Calculated properties

Within r2SCAN+rVV10, the LaLuO3(100) [Pnma]/Ag(110) [Fm-3m] interface (remark: an idealized interface; this method failed its lab check) is found to have an ion-clamped inverse interfacial capacitance Ci⁻¹ of 1.6 m²/F and an extra SiO₂-equivalent thickness with electronic screening only of 0.5 angstrom.